hybrid DFT (HSE06) gives LiSc2O2N (P-3m1, trigonal) a calculated least direct gap of 4.15 eV.
DFT (r2SCAN) predicts that Mn2CoGaC (P4/mmm, tetragonal) has a plasma frequency of 4.03 eV, a rms Fermi velocity of 4.11 ×10⁵ m/s, a resistivity times mean free path of 13.4 ×10⁻¹⁶ Ω m², a lowest plasma frequency of 3.72 eV, a highest plasma frequency of 4.18 eV and a resistivity times mean free path along best axis of 12.8 ×10⁻¹⁶ Ω m².
DFT (r2SCAN) predicts that Zr8Co2Pt (C2/m) has a net magnetic moment of 0.0 μB/atom.
hybrid DFT (HSE06) predicts that Tl2FeCl3F (Immm, orthorhombic) has a sizes of the largest moments within atomic spheres (Fe) of 3.39 μB.
r²SCAN+rVV10 gives PdSe2O5 (C2/c) (at 600 K) a median free path (heat carriers) of 11 nm, a median speed (heat carriers) of 2.1 km/s and a median lifetime (heat carriers) of 5.1 ps.
TM predicts that SrReF6 (R-3m, rhombohedral) has a formation energy of -2.8 eV/atom.
DFT (r2SCAN) predicts that NbNi9Cu2 (P4/mmm) has a field gradient Vzz (Nb) of -0.12 ×10²¹ V/m², a field gradient's asymmetry (Nb) of 0.00, a quadrupole coupling size (Nb) of 0.935 MHz, a highest NQR line (Nb) of 0.156 MHz, a field gradient Vzz (Cu) of 0.23 ×10²¹ V/m² and a field gradient's asymmetry (Cu) of 0.00.
r²SCAN with HSE06 band edges gives Zn_i in ceria (CeO2) (Fm-3m, cubic) (remark: further charges may be stable) an emission width at 300 K (hole capture at charge +1) of 0.39 eV.
DFT (r2SCAN) gives Ca2GeN (Cmcm, orthorhombic) a plasma frequency of 3.93 eV, a rms Fermi velocity of 7.11 ×10⁵ m/s, a resistivity times mean free path of 27.1 ×10⁻¹⁶ Ω m², a lowest plasma frequency of 0.56 eV, a highest plasma frequency of 6.10 eV and a resistivity times mean free path along best axis of 12.8 ×10⁻¹⁶ Ω m².
DFT (r2SCAN) predicts that Rh5Pt6In (Cmmm, orthorhombic) has an electrons per atom (filled shells, Rh 4d) of 8.2, a band centre from the Fermi level (filled shells, Rh 4d) of -2.67 eV, an electrons per atom (filled shells, Pt 5d) of 8.9, a band centre from the Fermi level (filled shells, Pt 5d) of -3.62 eV, an electrons per atom (filled shells, In 5s) of 1.1 and a band centre from the Fermi level (filled shells, In 5s) of -7.04 eV.
DFT (r2SCAN) predicts that PuRh2Si2 (I4/mmm, tetragonal) (remark: not the ground state; doubtful: the cells may be in different spin or electronic states, so their differences needn't come from the stated change) has a density of states within about 0.2 eV of the Fermi level of 0.861 states/eV per atom, a spin polarisation near the Fermi level of 54.79 % and a largest spin moment on one atom of 5.053 μB.
r²SCAN+U gives Ni3Co3Te2O16 (Cm, monoclinic) a magnetisation of 0.047 T and a spin polarisation at Fermi level of 100 %.
r²SCAN-L gives Nb4Mo3Ru (Pmmm) (-1% biaxial strain in the (001) plane) a density of states within about 0.2 eV of the Fermi level of 0.585 states/eV per atom.
r²SCAN+U predicts that Tutton salt K2Ni(SeO4)2·6H2O has an effective density of valence states at 300 K of 3.5e+20 per cm³, a distance to the next valence band of its spin of 0.00 eV and a distance to the valence top of the other spin of 0.31 eV.
r²SCAN+U predicts that Fr2WF6 (I4/mmm, tetragonal) has a mean Bader charge (Fr) of 0.96 e, a mean Bader charge (W) of 2.70 e and a mean Bader charge (F) of -0.77 e.
LDA (VWN) predicts that CeIrSi3 (I4mm, tetragonal) (remark: doubtful) has a largest spin moment on one atom of 0.160 μB.
HSE06+D3(BJ) predicts that C8H32N4O16P4 (I-4, tetragonal) (at p = 4 GPa) has a volume of 8 Å³/atom.
DFT (r2SCAN) gives RbLu(SO4)2 (P2/c) a vibrational free energy (50 K) of 88 meV/atom, a vibrational free energy (100 K) of 85 meV/atom, a vibrational free energy (200 K) of 74 meV/atom, a vibrational free energy (298 K) of 56 meV/atom, a vibrational free energy (600 K) of -31 meV/atom and a vibrational free energy (1000 K) of -197 meV/atom.
DFT (r2SCAN) gives KAlF4 (P2_1/m, monoclinic) (at T = 300 K) a median speed (heat carriers along the best direction) of 2.7 km/s and a median lifetime (heat carriers along the best direction) of 1.1 ps.
DFT (r2SCAN) gives Sc5Ni4Zn (P4/mmm, tetragonal) a shear modulus of 44.4 GPa, a Young's modulus of 117 GPa, a Poisson ratio of 0.32, a density of 5.40 g/cm³, a hydrostatic bulk modulus of 107 GPa and a universal anisotropy index of 0.22.
DFT (PBEsol) predicts that MgHfZn (P4/nmm, tetragonal) has a resistivity times mean free path, ρλ (in the basal plane) of 11.69 10⁻¹⁶ Ω m², a resistivity times mean free path, ρλ (along c) of 18.04 10⁻¹⁶ Ω m², a Poisson's ratio (Hill average) of 0.267, a longitudinal speed of sound in a polycrystal of 3.959 km/s, a transverse speed of sound in a polycrystal of 2.232 km/s and an elastic Debye temperature of 277.9 K.
r²SCAN+rVV10 predicts that the (110) surface of C2H7N4NaO2 (Pnma) (ending in 2 H (out of H4N4) over H, HO (out of NaCHO2), C (out of CHN2), half a plane of H, HN2 (out of CHN2), NaCO (out of NaCHO2), H2N4 (out of H4N4) and H) has a calculated gap at face of 5.11 eV.
DFT (LDA) gives dhcp Al ((0001) in-plane biaxial strain of +2.25%) (remark: without LO-TO splitting) a highest zone-center phonon frequency of 328 cm-1.
r²SCAN+rVV10 predicts that Rb4ScSbCl12 (P4/mmm, tetragonal) has a formation energy of -2.0 eV/atom.
r²SCAN with HSE06 band edges gives In_i in AgIn5S8 (F-43m, cubic) (remark: further charges may be stable) a transition level above valence band (+3/+2) of 0.85 eV, a transition level below conduction band (+3/+2) of 0.10 eV, a transition level above valence band (+2/+1) of 0.90 eV, a transition level below conduction band (+2/+1) of 0.05 eV, a transition level above valence band (+1/0) of 0.94 eV and a transition level below conduction band (+1/0) of 0.01 eV.
HSE06+SOC gives hole carriers in InS (R3m, rhombohedral) a Seebeck coefficient at 300 K (doping 1e+18 per cm³) of 466 μV/K, a Seebeck coefficient at 300 K (doping 1e+19 per cm³) of 271 μV/K, a Seebeck coefficient at 300 K (doping 1e+20 per cm³) of 104 μV/K and a Seebeck coefficient at 300 K (doping 1e+21 per cm³) of 25 μV/K.
DFT (r2SCAN) predicts that Mn4Ni15Zn (P4/mmm, tetragonal) has a mean Bader charge (Mn) of 0.68 e, a mean Bader charge (Ni) of -0.20 e and a mean Bader charge (Zn) of 0.31 e.
r²SCAN shifted to the HSE06 gap gives Ag5Bi2F12 (C2/m) a calculated onset above band gap of 0.04 eV, an onset of direct absorption at 10 per μm of 1.49 eV and an efficiency of an ideal solar cell 0.5 μm thick by direct absorption of 31.8 %.
PET-OMAD-S+D3(BJ) (machine-learned potential) predicts that Sc6WO12 (R-3, rhombohedral) ((0001) in-plane biaxial strain of +1.2%) has an energy relative to the unstrained cell of 3.214 meV/atom and a mean in-plane stress, positive in tension of 3.789 GPa.
r²SCAN+rVV10 with HSE06 band edges predicts that H_i in Zn3Te2Se (Cc, monoclinic) (under the most favorable growth conditions for the defect) has a formation energy with Fermi level at valence band top (charge +1) of 1.24 eV and a formation energy with Fermi level at valence band top (charge -1) of 3.32 eV.
r²SCAN+rVV10 predicts that C18H38Cl4CrO4Zn2 (P-1) has a site moments (Cr) of 3.13 μB.
r²SCAN+rVV10 shifted to the HSE06 gap predicts that C18H17N3S2 (P2_1, monoclinic) has a refractive index at long wavelengths of 1.96, an electronic permittivity of 3.84, a refractive index at 589 nm of 2.10, a birefringence at long wavelengths of 0.379, a birefringence at 589 nm of 0.587 and a Abbe number of 6.8.